Hf3N (space group P6_322) by DFT-r2SCAN → relative increase in electrical resistivity with temperature at 300 K 0.36 % per K, volume resistivity at 77 K 13 μΩ-cm, 8 nm wire resistivity at 300 K along the best of three axes 61 μΩ-cm, current-weighted carrier mean free path ℓ (300 K) 7.1 nm, transport relaxation time τtr (Drude model, 300 K) 16 fs, electron thermal conductivity ke at 300 K (WF law) 10 W/(m·K)
PdPt2Zn3 (space group P4/mmm) by PBEsol + spin-orbit coupling → relative increase in electrical resistivity with temperature at 300 K 0.35 % per K, volume resistivity at 77 K 0.72 μΩ-cm, 8 nm wire resistivity at 300 K along the best of three axes 14 μΩ-cm, current-weighted carrier mean free path ℓ (300 K) 33 nm, transport relaxation time τtr (Drude model, 300 K) 27 fs, electron thermal conductivity ke at 300 K (WF law) 190 W/(m·K)
Y3Ag2Al9 (space group Immm) by DFT-r2SCAN → relative increase in electrical resistivity with temperature at 300 K 0.37 % per K, volume resistivity at 77 K 4.5 μΩ-cm, 8 nm wire resistivity at 300 K along the best of three axes 51 μΩ-cm, current-weighted carrier mean free path ℓ (300 K) 10 nm, transport relaxation time τtr (Drude model, 300 K) 17 fs, electron thermal conductivity ke at 300 K (WF law) 23 W/(m·K)
Sc3Zn3N (space group Fd-3m) by DFT-r2SCAN → relative increase in electrical resistivity with temperature at 300 K 0.40 % per K, volume resistivity at 77 K 9.8 μΩ-cm, 8 nm wire resistivity at 300 K along the best of three axes 140 μΩ-cm, current-weighted carrier mean free path ℓ (300 K) 4.6 nm, transport relaxation time τtr (Drude model, 300 K) 19 fs, electron thermal conductivity ke at 300 K (WF law) 7.5 W/(m·K)
Ba2PdPtIn4 (space group Amm2) by PBEsol + spin-orbit coupling → relative increase in electrical resistivity with temperature at 300 K 0.34 % per K, volume resistivity at 77 K 6.3 μΩ-cm, 8 nm wire resistivity at 300 K along the best of three axes 50 μΩ-cm, current-weighted carrier mean free path ℓ (300 K) 8.0 nm, transport relaxation time τtr (Drude model, 300 K) 12 fs, electron thermal conductivity ke at 300 K (WF law) 25 W/(m·K)
ordered W0.25Mo0.75 (space group P2/m) by PBEsol + spin-orbit coupling → relative increase in electrical resistivity with temperature at 300 K 0.38 % per K, volume resistivity at 77 K 0.65 μΩ-cm, 8 nm wire resistivity at 300 K along the best of three axes 12 μΩ-cm, current-weighted carrier mean free path ℓ (300 K) 13 nm, transport relaxation time τtr (Drude model, 300 K) 13 fs, electron thermal conductivity ke at 300 K (WF law) 130 W/(m·K)
HfZr2N (space group Cmc2_1) by DFT-r2SCAN → relative increase in electrical resistivity with temperature at 300 K 0.39 % per K, volume resistivity at 77 K 8.2 μΩ-cm, 8 nm wire resistivity at 300 K along the best of three axes 49 μΩ-cm, current-weighted carrier mean free path ℓ (300 K) 3.9 nm, transport relaxation time τtr (Drude model, 300 K) 12 fs, electron thermal conductivity ke at 300 K (WF law) 12 W/(m·K)
Zr6RuSb2 (space group P-62m) by DFT-r2SCAN → relative increase in electrical resistivity with temperature at 300 K 0.35 % per K, volume resistivity at 77 K 24 μΩ-cm, 8 nm wire resistivity at 300 K along the best of three axes 69 μΩ-cm, current-weighted carrier mean free path ℓ (300 K) 1.6 nm, transport relaxation time τtr (Drude model, 300 K) 4.4 fs, electron thermal conductivity ke at 300 K (WF law) 5.8 W/(m·K)
Pd5AgP (space group P4/mmm) by DFT-r2SCAN → relative increase in electrical resistivity with temperature at 300 K 0.36 % per K, volume resistivity at 77 K 1.6 μΩ-cm, 8 nm wire resistivity at 300 K along the best of three axes 24 μΩ-cm, current-weighted carrier mean free path ℓ (300 K) 15 nm, transport relaxation time τtr (Drude model, 300 K) 20 fs, electron thermal conductivity ke at 300 K (WF law) 76 W/(m·K)
SrPt5 (space group P6/mmm) by DFT-r2SCAN → relative increase in electrical resistivity with temperature at 300 K 0.35 % per K, volume resistivity at 77 K 3.6 μΩ-cm, 8 nm wire resistivity at 300 K along the best of three axes 20 μΩ-cm, current-weighted carrier mean free path ℓ (300 K) 8.1 nm, transport relaxation time τtr (Drude model, 300 K) 12 fs, electron thermal conductivity ke at 300 K (WF law) 42 W/(m·K)
YGe2 (space group Cmmm) by DFT-r2SCAN → relative increase in electrical resistivity with temperature at 300 K 0.35 % per K, volume resistivity at 77 K 12 μΩ-cm, 8 nm wire resistivity at 300 K along the best of three axes 64 μΩ-cm, current-weighted carrier mean free path ℓ (300 K) 4.9 nm, transport relaxation time τtr (Drude model, 300 K) 6.5 fs, electron thermal conductivity ke at 300 K (WF law) 13 W/(m·K)